{"formula": "Na5Tm4Si4O16F", "sg": "I-4", "xc": "r2SCAN", "rms displacement at 298 K (O, c) [Å]": 0.087, "rms displacement at 298 K (O, perpendicular to c) [Å]": 0.085, "rms displacement at 298 K (F, c) [Å]": 0.108, "rms displacement at 298 K (F, perpendicular to c) [Å]": 0.092}
{"formula": "orthorhombic BaAgScSe3", "sg": "Cmcm, no. 63", "xc": "r2SCAN+rVV10", "rms displacement at 298 K (Ag, a) [Å]": 0.132, "rms displacement at 298 K (Ag, b) [Å]": 0.121, "rms displacement at 298 K (Ag, c) [Å]": 0.114, "rms displacement at 298 K (Ba, a) [Å]": 0.093, "rms displacement at 298 K (Ba, b) [Å]": 0.105, "rms displacement at 298 K (Ba, c) [Å]": 0.127}
{"formula": "NiAs-type titanium monoarsenide", "xc": "r2SCAN", "rms displacement at 298 K (Ti, c) [Å]": 0.066, "rms displacement at 298 K (Ti, perpendicular to c) [Å]": 0.079, "rms displacement at 298 K (As, c) [Å]": 0.069, "rms displacement at 298 K (As, perpendicular to c) [Å]": 0.068}
{"formula": "K2Mn(SeO4)2·2H2O", "sg": "P-1", "xc": "r2SCAN+U", "rms displacement at 298 K (O, a) [Å]": 0.142, "rms displacement at 298 K (O, b) [Å]": 0.150, "rms displacement at 298 K (O, c) [Å]": 0.160}
{"formula": "tetragonal Ba2MnSi2O7", "sg": "P-421m, no. 113", "xc": "r2SCAN+U", "rms displacement at 298 K (Ba, c) [Å]": 0.088, "rms displacement at 298 K (Ba, perpendicular to c) [Å]": 0.089, "rms displacement at 298 K (Mn, c) [Å]": 0.102, "rms displacement at 298 K (Mn, perpendicular to c) [Å]": 0.079, "rms displacement at 298 K (Si, c) [Å]": 0.072, "rms displacement at 298 K (Si, perpendicular to c) [Å]": 0.076}
{"formula": "monoclinic LaNiF5", "sg": "C2/c, no. 15", "xc": "r2SCAN+U", "rms displacement at 298 K (F, a) [Å]": 0.153, "rms displacement at 298 K (F, b) [Å]": 0.156, "rms displacement at 298 K (F, c) [Å]": 0.152}
{"formula": "rhombohedral CsLuS2", "sg": "R-3m, no. 166", "xc": "r2SCAN+rVV10", "rms displacement at 298 K (Cs, c) [Å]": 0.112, "rms displacement at 298 K (Cs, perpendicular to c) [Å]": 0.124, "rms displacement at 298 K (Lu, c) [Å]": 0.088, "rms displacement at 298 K (Lu, perpendicular to c) [Å]": 0.082, "rms displacement at 298 K (S, c) [Å]": 0.089, "rms displacement at 298 K (S, perpendicular to c) [Å]": 0.089}
{"formula": "monoclinic Cu3AsSe3S", "sg": "Cm, no. 8", "xc": "r2SCAN", "rms displacement at 298 K (Se, a) [Å]": 0.106, "rms displacement at 298 K (Se, b) [Å]": 0.100, "rms displacement at 298 K (Se, c) [Å]": 0.105, "rms displacement at 298 K (S, a) [Å]": 0.104, "rms displacement at 298 K (S, b) [Å]": 0.104, "rms displacement at 298 K (S, c) [Å]": 0.105}
{"formula": "Ba3Ti2O7", "sg": "Fmm2", "xc": "r2SCAN", "rms displacement at 298 K (Ba, a) [Å]": 0.079, "rms displacement at 298 K (Ba, b) [Å]": 0.071, "rms displacement at 298 K (Ba, c) [Å]": 0.079, "rms displacement at 298 K (Ti, a) [Å]": 0.068, "rms displacement at 298 K (Ti, b) [Å]": 0.069, "rms displacement at 298 K (Ti, c) [Å]": 0.065}
{"formula": "CrP3O9", "sg": "P21/c", "xc": "r2SCAN+U", "rms displacement at 298 K (O, a) [Å]": 0.109, "rms displacement at 298 K (O, b) [Å]": 0.108, "rms displacement at 298 K (O, c) [Å]": 0.106}
{"formula": "trigonal BiAlTeO6", "sg": "P-31c, no. 163", "xc": "r2SCAN", "rms displacement at 298 K (O, c) [Å]": 0.084, "rms displacement at 298 K (O, perpendicular to c) [Å]": 0.076}
{"formula": "Rh2S3", "sg": "Pbcn", "xc": "r2SCAN", "rms displacement at 298 K (Rh, a) [Å]": 0.057, "rms displacement at 298 K (Rh, b) [Å]": 0.055, "rms displacement at 298 K (Rh, c) [Å]": 0.057, "rms displacement at 298 K (S, a) [Å]": 0.063, "rms displacement at 298 K (S, b) [Å]": 0.061, "rms displacement at 298 K (S, c) [Å]": 0.063}
{"formula": "orthorhombic dipotassium oxalate (K2C2O4)", "sg": "Pbam, no. 55", "xc": "r2SCAN", "rms displacement at 298 K (O, a) [Å]": 0.120, "rms displacement at 298 K (O, b) [Å]": 0.123, "rms displacement at 298 K (O, c) [Å]": 0.197}
{"formula": "monoclinic Sr3Si2P4", "sg": "C2/c, no. 15", "xc": "r2SCAN+rVV10", "rms displacement at 298 K (P, a) [Å]": 0.093, "rms displacement at 298 K (P, b) [Å]": 0.085, "rms displacement at 298 K (P, c) [Å]": 0.088}
{"formula": "monoclinic Sr6TeSe2S3", "sg": "C2/m, no. 12", "xc": "r2SCAN+rVV10", "rms displacement at 298 K (Se, a) [Å]": 0.095, "rms displacement at 298 K (Se, b) [Å]": 0.095, "rms displacement at 298 K (Se, c) [Å]": 0.095, "rms displacement at 298 K (S, a) [Å]": 0.096, "rms displacement at 298 K (S, b) [Å]": 0.096, "rms displacement at 298 K (S, c) [Å]": 0.096}
{"formula": "Ba3SrNb2O9", "sg": "P63/m", "xc": "r2SCAN", "rms displacement at 298 K (O, c) [Å]": 0.147, "rms displacement at 298 K (O, perpendicular to c) [Å]": 0.120}
{"formula": "rhombohedral AuInO2", "sg": "R-3m, no. 166", "xc": "r2SCAN", "rms displacement at 298 K (Au, c) [Å]": 0.082, "rms displacement at 298 K (Au, perpendicular to c) [Å]": 0.103, "rms displacement at 298 K (In, c) [Å]": 0.104, "rms displacement at 298 K (In, perpendicular to c) [Å]": 0.068, "rms displacement at 298 K (O, c) [Å]": 0.086, "rms displacement at 298 K (O, perpendicular to c) [Å]": 0.086}
{"formula": "monoclinic Fe5O8", "sg": "C2/m, no. 12", "xc": "r2SCAN+U", "rms displacement at 298 K (Fe, a) [Å]": 0.079, "rms displacement at 298 K (Fe, b) [Å]": 0.072, "rms displacement at 298 K (Fe, c) [Å]": 0.072, "rms displacement at 298 K (O, a) [Å]": 0.083, "rms displacement at 298 K (O, b) [Å]": 0.080, "rms displacement at 298 K (O, c) [Å]": 0.080}
{"formula": "rhombohedral MgPtF6", "sg": "R-3, no. 148", "xc": "r2SCAN", "rms displacement at 298 K (Mg, c) [Å]": 0.087, "rms displacement at 298 K (Mg, perpendicular to c) [Å]": 0.092, "rms displacement at 298 K (Pt, c) [Å]": 0.074, "rms displacement at 298 K (Pt, perpendicular to c) [Å]": 0.079, "rms displacement at 298 K (F, c) [Å]": 0.114, "rms displacement at 298 K (F, perpendicular to c) [Å]": 0.109}
{"formula": "Cd2OSe", "sg": "I-42d", "xc": "r2SCAN", "rms displacement at 298 K (Cd, c) [Å]": 0.127, "rms displacement at 298 K (Cd, perpendicular to c) [Å]": 0.127, "rms displacement at 298 K (O, c) [Å]": 0.105, "rms displacement at 298 K (O, perpendicular to c) [Å]": 0.107, "rms displacement at 298 K (Se, c) [Å]": 0.129, "rms displacement at 298 K (Se, perpendicular to c) [Å]": 0.116}